r2SCAN+rVV10 gives C11H10Br2N4 [C2/c] a calculated direct gap Eg^dir of 2.99 eV.
r²SCAN gives YNi2Zn [Pmma] an enthalpy of formation of -0.4 eV/atom.
r²SCAN gives C15 HfW2 (110) (outermost layer a half-occupied layer of W, subsurface HfW) a scalar surface stress ½ Tr f (positive if tensile) of 2.9 N/m.
PBEsol+DMFT predicts that Sr3Cr2O8 [C2] has a largest screened d-shell local moment in the paramagnetic phase of 0.897 μ_B, a max. instantaneous d moment of 1.777 μ_B and a m*/m_band of 2.016.